spinel O₄Sc₂Zn by r2SCAN's bands fitted to HSE06's (with spin-orbit coupling) → E_g used (HSE06+SOC) 4.89 eV
rhombohedral tetraarsenic trisulfide (As₄S₃) (R3m, No. 160), temperature: 600, bands: hse06, carriers: holes, doping: 21 by r2SCAN's bands fitted to HSE06's (with spin-orbit coupling) → E_g used (HSE06+SOC) 2.61 eV